DFT results

Within HSE06, cubic nickel oxide is found to have a free path beyond which half of the heat is carried at 300 K by the Boltzmann equation in HSE06 of 165.3 nm and a share of the heat-carrying phonons' scattering that is by four-phonon collisions at 300 K by the Boltzmann equation in HSE06 of 10.0 %.